Computed values

TiBeSi (titanium beryllium silicide) (P6₃/mmc) was studied in DFT (r2SCAN), where its minimum plasma energy ħω_p over all directions equals 3.07 eV, its maximum plasma frequency over all directions equals 3.79 eV, its root-mean-square band velocity at EF equals 4.80 10⁵ m/s, its resistivity–MFP product equals 21.9 10⁻¹⁶ Ω m², its resistivity times electron mean free path along the axis where the product is smallest equals 17.4 10⁻¹⁶ Ω m² and its resistivity × electron MFP, worst axis equals 25.2 10⁻¹⁶ Ω m².